{"compound": "film of SrGa4 (112) on HfSe2 (0001)", "method": "r2SCAN+rVV10", "shortest distance across [Å]": 2.61, "interface dipole [eV]": -1.22}